Simulation summary

Within HSE06, the (10-11) surface of Rh3In4 [R-3m] (11.5 Å film) is found to have a density of states within about 0.2 eV of the Fermi level of 0.510 states/eV per atom. titanium [R-3m] (under uniaxial strain of -1.6% in the [1-100] direction) was studied in TM, where its density of states within about 0.2 eV of the Fermi level equals 1.190 states/eV per atom and its mean Fermi velocity equals 2.739 10⁵ m/s. TaNi6Sn [P4/mmm] was studied in BEEF-vdW, where its density of states within about 0.2 eV of the Fermi level equals 0.621 states/eV per atom. Within PBEsol, HfFe4Al [F-43m] (++−− spin pattern) is found to have a density of states within about 0.2 eV of the Fermi level of 1.601 states/eV per atom and a largest spin moment on one atom of 0.844 μB. Within HSE06, LaSn [Cmcm] is found to have a density of states within about 0.2 eV of the Fermi level of 0.584 states/eV per atom and a mean Fermi velocity of 4.249 10⁵ m/s. ordered Nb0.75Ta0.25Mo [P4/mmm] was studied in rev-vdW-DF2, where its density of states within about 0.2 eV of the Fermi level equals 0.645 states/eV per atom. titanium nitride [P-62m] (same cell size and shape as TiO) was studied in LDA, where its density of states within about 0.2 eV of the Fermi level equals 0.815 states/eV per atom. Within r²SCAN, Nb2Mo4CuPt [Pmmm] is found to have a density of states within about 0.2 eV of the Fermi level of 1.029 states/eV per atom.